DFT results

formula & symmetry & theory & cell volume V [Å³] & number of formula units Z \\
\hline
Ta$_5$NbN$_6$ & P$\bar{6}$, hexagonal & N12 & 133.0 & 1 \\